{"compound": "Sc2ZnAl2", "space_group": "C2/m", "method": "r²SCAN", "hull distance [meV atom⁻¹]": 52, "E_coh [eV per atom]": 3.77, "density of states at the Fermi level [per eV per atom]": 0.60, "bare Sommerfeld coefficient [mJ/(mol K²)]": 7.10, "density ρ [g/cm³]": 3.64}
{"compound": "LaBi2Sb", "space_group": "P4/mmm", "method": "r2SCAN+rVV10", "hull distance [meV atom⁻¹]": 105, "E_coh [eV per atom]": 3.68, "density of states at the Fermi level [per eV per atom]": 0.59, "bare Sommerfeld coefficient [mJ/(mol K²)]": 5.52, "density ρ [g/cm³]": 9.41, "formation energy per atom including spin-orbit coupling [eV per atom]": -0.645}